According to r2SCAN meta-GGA, 2H-CuInO₂ (temperature: 300) has a 4ph scattering rate Γ_4ph normalised by the total rate for heat-carrying modes at room temperature (BTE with r2SCAN force constants) of 8 % and a Λ at κ_cum/κ_L = 0.5 (r2SCAN phonon BTE, 300 K) of 169.7 nm. According to r2SCAN meta-GGA, Ag₂BiNaO₄ in P2/c (temperature: 300) has a 4ph scattering rate Γ_4ph normalised by the total rate for heat-carrying modes at room temperature (BTE with r2SCAN force constants) of 18 % and a Λ at κ_cum/κ_L = 0.5 (r2SCAN phonon BTE, 300 K) of 6.5 nm. According to r2SCAN meta-GGA, Na₅O₁₆W₄Y in I4₁/a (temperature: 300) has a 4ph scattering rate Γ_4ph normalised by the total rate for heat-carrying modes at room temperature (BTE with r2SCAN force constants) of 10 % and a Λ at κ_cum/κ_L = 0.5 (r2SCAN phonon BTE, 300 K) of 10.0 nm. According to r2SCAN meta-GGA, KS₄ScZn₂ in P3̄m1 (temperature: 300) has a 4ph scattering rate Γ_4ph normalised by the total rate for heat-carrying modes at room temperature (BTE with r2SCAN force constants) of 7 % and a Λ at κ_cum/κ_L = 0.5 (r2SCAN phonon BTE, 300 K) of 30.4 nm. At the r2SCAN+rVV10 level, Ba₃MoN₂O₃ in Fmm2 (temperature: 300) shows a 4ph scattering rate Γ_4ph normalised by the total rate for heat-carrying modes at room temperature (BTE with r2SCAN force constants) of 24 % and a Λ at κ_cum/κ_L = 0.5 (r2SCAN phonon BTE, 300 K) of 5.7 nm. At the r2SCAN meta-GGA level, Cu₂KS₄V in Ama2 (temperature: 300) shows a 4ph scattering rate Γ_4ph normalised by the total rate for heat-carrying modes at room temperature (BTE with r2SCAN force constants) of 37 % and a Λ at κ_cum/κ_L = 0.5 (r2SCAN phonon BTE, 300 K) of 4.1 nm. According to r2SCAN meta-GGA, CuAl3P2S2 in Pmn21 (temperature: 300) has a 4ph scattering rate Γ_4ph normalised by the total rate for heat-carrying modes at room temperature (BTE with r2SCAN force constants) of 11 % and a Λ at κ_cum/κ_L = 0.5 (r2SCAN phonon BTE, 300 K) of 211.9 nm. According to r2SCAN meta-GGA, Co₂O₆U in P3̄1m (temperature: 300) has a 4ph scattering rate Γ_4ph normalised by the total rate for heat-carrying modes at room temperature (BTE with r2SCAN force constants) of 2 % and a Λ at κ_cum/κ_L = 0.5 (r2SCAN phonon BTE, 300 K) of 82.8 nm.